1. AgPdCa4 (P4/mcc): r2SCAN meta-GGA volume of the conventional unit cell (Z = 2) 352.4 Å³
2. TiHf2N3 (P-3m1): PET-OMAD-S (machine-learned potential) volume of the conventional unit cell 64.25 Å³, number of formula units Z 1
3. CuSc (Cmcm): r2SCAN meta-GGA volume of the conventional unit cell 140.2 Å³, number of formula units Z 4
4. Sn3TaTeS5Se2 (Pm): r2SCAN+rVV10 volume of the conventional unit cell (12 atoms) 299.4 Å³
5. Mo2AsS2 (P21/m): r2SCAN meta-GGA volume of the conventional unit cell (10 atoms) 172.6 Å³
6. CdZn7Te8 (R3m): Stillinger-Weber (force field) volume of the conventional unit cell (hexagonal axes) 1394 Å³, number of atoms in the cell 48
7. Rh4CoFe3Sc4 (P2/m): GGA-PBE volume of the conventional unit cell 185.1 Å³, number of atoms in the cell 12
8. Sn2AuZr6 (P-62m): r2SCAN+rVV10 volume of the conventional unit cell 200.2 Å³, number of atoms in the cell 9, volume per atom 22.24 Å³
9. Fe2B2O5 (P-1): GGA-PBE volume of the conventional unit cell (18 atoms) 178.4 Å³
10. Fe2PrSi2 (I4/mmm): GGA-PBEsol volume of the conventional unit cell (10 atoms) 147.6 Å³, volume per atom 14.76 Å³
11. Hg3Cd2STe4 (Cm): r2SCAN meta-GGA volume of the conventional unit cell 665.7 Å³, number of formula units Z 2
12. C15 Ru2La (Fd-3m): revTPSS volume of the conventional unit cell 442.8 Å³, number of formula units Z 8, volume per atom 18.45 Å³
13. ZrSi (Cmmm): PBE+D2 (remark: doubtful: it relaxed to a cell whose proportions differ from the given one's by over 8%) volume of the conventional unit cell 73.84 Å³, number of formula units Z 2, volume per atom 18.46 Å³
14. BiSbSe2Te (R-3m): PBE+D3(BJ) volume of the conventional unit cell (hexagonal axes) 866.2 Å³, number of atoms in the cell 30
15. demicheleite-(Cl) (BiSCl) (Pnma): MACE-MPA-0+D3(BJ) (machine-learned potential) (remark: doubtful: it relaxed to a cell whose proportions differ from the given one's by over 8%) volume of the conventional unit cell (Z = 4) 315.9 Å³
16. GaSb (P4/mmm): GGA-PBEsol volume of the conventional unit cell (Z = 1) 46.11 Å³
17. delafossite CuCoO2 (R-3m): r2SCAN meta-GGA volume of the conventional unit cell (hexagonal axes, 12 atoms) 117.8 Å³, volume per atom 9.820 Å³
18. Sn2ReMnNd2 (P-4m2): GGA-PBEsol (remark: doubtful) volume of the conventional unit cell 140.2 Å³, number of atoms in the cell 6
19. FeCo2NiB4 (Pm): GGA-PBE volume of the conventional unit cell 62.64 Å³, number of formula units Z 1, volume per atom 7.830 Å³
20. GaCuV2 (P2_1/m): r2SCAN+D3(BJ) volume of the conventional unit cell (Z = 2) 103.1 Å³
21. Al2InNi3 (P4/mmm): r2SCAN meta-GGA volume of the conventional unit cell (6 atoms) 77.17 Å³, volume per atom 12.86 Å³
22. RhV6Si (Pm-3): r2SCAN+rVV10 volume of the conventional unit cell 103.9 Å³, number of atoms in the cell 8
23. CoBaTe2O8 (C2/m): r2SCAN meta-GGA volume of the conventional unit cell (Z = 2) 389.5 Å³
24. Ca3Si2P4 (P2_1/c): r2SCAN meta-GGA volume of the conventional unit cell 787.0 Å³, number of atoms in the cell 36